{"compound": "FeLaMnSi2", "space_group": "I-4m2", "method": "DFT (PBEsol)", "lowest zone-centre optic mode frequency (negative when imaginary) [cm⁻¹]": 157.1}
{"compound": "AgInSTe", "space_group": "I2_12_12_1", "method": "r2SCAN meta-GGA", "lowest zone-centre optic mode frequency (negative when imaginary) [cm⁻¹]": 17.11}
{"compound": "AlGaIn3N5", "space_group": "R3m", "method": "r2SCAN meta-GGA", "lowest zone-centre optic mode frequency (negative when imaginary) [cm⁻¹]": 58.55}
{"compound": "ZrPtSe3Te", "space_group": "P3m1", "method": "rVV10", "lowest zone-centre optic mode frequency (negative when imaginary) [cm⁻¹]": 26.66}
{"compound": "GaZr3", "space_group": "P6_3/mmc", "method": "DFT (PBEsol)", "lowest zone-centre optic mode frequency (negative when imaginary) [cm⁻¹]": 78.38}
{"compound": "ZrTi3S8", "space_group": "R-3m", "system": "at 3 GPa", "method": "PET-OMat-S (machine-learned potential)", "lowest zone-centre optic mode frequency (negative when imaginary) [cm⁻¹]": -62.47}
{"compound": "GePSrZn2", "space_group": "I4mm", "method": "DFT (PBEsol)", "lowest zone-centre optic mode frequency (negative when imaginary) [cm⁻¹]": 84.84}
{"compound": "In4GaAs5", "space_group": "Imm2", "system": "-2% uniaxial strain along [100]", "method": "r2SCAN meta-GGA", "lowest zone-centre optic mode frequency (negative when imaginary) [cm⁻¹]": 46.54}
{"compound": "As4Hf3Rh4Ti", "space_group": "P-43m", "method": "AM05", "lowest zone-centre optic mode frequency (negative when imaginary) [cm⁻¹]": 114.8}
{"compound": "PdTe5", "space_group": "P2/m", "system": "shear strain of +1.8% between the [100] and [010] directions", "method": "DFT (PBEsol)", "lowest zone-centre optic mode frequency (negative when imaginary) [cm⁻¹]": 63.11}
{"compound": "BeCd2Se3", "space_group": "P3m1", "method": "r2SCAN meta-GGA", "lowest zone-centre optic mode frequency (negative when imaginary) [cm⁻¹]": 22.67, "average κL at 300 K [W/(m K)]": 2.049, "phonon thermal conductivity κph in the plane normal to c at 300 K [W/(m K)]": 2.125, "average κL at 300 K (isotopically pure) [W/(m K)]": 2.077}
{"compound": "ZrAl2Ga", "space_group": "P4/mmm", "method": "PET-OMAD-S (machine-learned potential)", "lowest zone-centre optic mode frequency (negative when imaginary) [cm⁻¹]": 130.2}
{"compound": "Ba3Pd2Ga2", "space_group": "Immm", "method": "PET-OMAD-S (machine-learned potential)", "lowest zone-centre optic mode frequency (negative when imaginary) [cm⁻¹]": 16.44}
{"compound": "TiNiGa", "space_group": "I4mm", "method": "HSE06 hybrid DFT", "lowest zone-centre optic mode frequency (negative when imaginary) [cm⁻¹]": 176.9}
{"compound": "InIrRhTi", "space_group": "I-4m2", "method": "HSE06 hybrid DFT", "lowest zone-centre optic mode frequency (negative when imaginary) [cm⁻¹]": 138.0}
{"compound": "Al3As2Sb", "space_group": "P3m1", "method": "DFT (PBEsol)", "lowest zone-centre optic mode frequency (negative when imaginary) [cm⁻¹]": 35.28, "average κL at 300 K [W/(m K)]": 22.44, "phonon thermal conductivity κph in the plane normal to c at 300 K [W/(m K)]": 27.19, "average κL at 300 K (isotopically pure) [W/(m K)]": 22.59}